Compound  Symmetry  Functional  Result
BiGaTeO6  P312  r²SCAN+rVV10  unit cell volume 114.6 Å³; number of atoms in the cell 9
NbO2F  Pma2  r²SCAN+D4  cell volume (8 atoms) 119.7 Å³